Computed values

Crystal, Space group, System, Method, Remark, Result
zinc blende SiGe, -, "B incorporated on the Ge sublattice adjacent to interstitial F, modeled as an ordered alloy", DFT-HSE06, B_Ge–F_i can rearrange into a lower defect; F_i can rearrange into a lower defect, binding energy (positive if they attract) (B_Ge(-1) + F_i(-1) → B_Ge–F_i(-2)) -0.29 eV
quartz-type GeO₂, -, Al incorporated on the Ge sublattice adjacent to N incorporated on the O sublattice, PBE0, Al_Ge–N_O(+2) has rearranged away from the named sites; the host may rearrange around Al_Ge–N_O(+2); the host may rearrange around N_O(+2), binding energy (positive if they attract) (Al_Ge(0) + N_O(+2) → Al_Ge–N_O(+2)) 2.15 eV
monoclinic ZrO₂, -, Ta incorporated on the Zr sublattice adjacent to a vacancy on the O sublattice, DFT-r2SCAN, -, binding energy (positive if they attract) (Ta_Zr(+1) + v_O(+2) → Ta_Zr–v_O(+3)) -0.32 eV; binding energy (positive if they attract) (Ta_Zr(+1) + v_O(+1) → Ta_Zr–v_O(+2)) -0.07 eV; binding energy (positive if they attract) (Ta_Zr(+1) + v_O(0) → Ta_Zr–v_O(+1)) 0.34 eV; binding energy (positive if they attract) (Ta_Zr(0) + v_O(0) → Ta_Zr–v_O(0)) 0.57 eV; binding energy (positive if they attract) (Ta_Zr(0) + v_O(-1) → Ta_Zr–v_O(-1)) 0.66 eV
HfZrO4, Pc, "La on Hf's site next to Sr on Hf's site, an ordered alloy", DFT-r2SCAN, the host may rearrange around La_Hf–Sr_Hf(-1), binding energy (positive if they attract) (La_Hf(-1) + Sr_Hf(0) → La_Hf–Sr_Hf(-1)) -0.01 eV
CaF2, Fm-3m, La on Ca's site next to La on Ca's site, DFT-HSE06, the host may rearrange around La_Ca–La_Ca(-2); the host may rearrange around La_Ca(-2); some electrons of La_Ca(-2) may be the host's own; a lower state of La_Ca(-2) may be missing, binding energy (positive if they attract) (Fermi level at the conduction band's bottom) 0.42 eV
BN, F-43m, C on B's site next to C on B's site, DFT-HSE06, some electrons of C_B–C_B(-4) may be the host's own; C_B–C_B(-4) may not be converged, binding energy (positive if they attract) (C_B(-1) + C_B(-1) + 2 e⁻ → C_B–C_B(-4)) 1.20 eV
monoclinic HfO₂, P2₁/c, N incorporated on the O sublattice adjacent to interstitial H, PBE0, the host may rearrange around N_O–H_i(+6); N_O–H_i(+6) may not be converged; N_O(+5) may not be converged, binding energy (positive if they attract) (N_O(+5) + H_i(+1) → N_O–H_i(+6)) -0.85 eV
CdTe, -, Ag incorporated on the Cd sublattice adjacent to a vacancy on the Cd sublattice, DFT-r2SCAN, Ag_Cd–v_Cd(-3) is lower with its parts further apart; Ag_Cd–v_Cd can rearrange into a lower defect, binding energy (positive if they attract) (Ag_Cd(-1) + v_Cd(-2) → Ag_Cd–v_Cd(-3)) -0.61 eV
4H-SiC, -, Si-on-C antisite adjacent to vanadium incorporated on the Si sublattice, DFT-HSE06, -, binding energy (positive if they attract) (Fermi level at the valence band's top) 1.67 eV; binding energy (positive if they attract) (Fermi level at mid-gap) 0.79 eV; binding energy (positive if they attract) (Fermi level at the conduction band's bottom) 0.55 eV; binding energy (positive if they attract) (between neutral defects) 0.79 eV
beta-Ga₂O₃, -, Hf incorporated on the Ga sublattice adjacent to In incorporated on the Ga sublattice, DFT-r2SCAN, -, binding energy (positive if they attract) (Hf_Ga(+1) + In_Ga(0) → Hf_Ga–In_Ga(+1)) 0.00 eV
α-Al₂O₃, -, Cl incorporated on the O sublattice adjacent to N incorporated on the O sublattice, DFT-r2SCAN, -, binding energy (positive if they attract) (Cl_O(+1) + N_O(+1) → Cl_O–N_O(+2)) -0.07 eV; binding energy (positive if they attract) (Cl_O(+1) + N_O(0) → Cl_O–N_O(+1)) 0.29 eV; binding energy (positive if they attract) (Cl_O(+1) + N_O(-1) → Cl_O–N_O(0)) 0.61 eV
GaAs, -, Te incorporated on the As sublattice adjacent to a vacancy on the Ga sublattice, DFT-r2SCAN, v_Ga can rearrange into a lower defect, binding energy (positive if they attract) (Te_As(+1) + v_Ga(-2) → Te_As–v_Ga(-1)) 1.20 eV; binding energy (positive if they attract) (Te_As(+1) + v_Ga(-3) → Te_As–v_Ga(-2)) 1.40 eV
ZnO, -, Cl incorporated on the O sublattice adjacent to a vacancy on the O sublattice, DFT-HSE06, -, binding energy (positive if they attract) (Fermi level at the valence band's top) -0.78 eV; binding energy (positive if they attract) (Fermi level at mid-gap) -0.63 eV; binding energy (positive if they attract) (Fermi level at the conduction band's bottom) 0.10 eV; binding energy (positive if they attract) (between neutral defects) 0.10 eV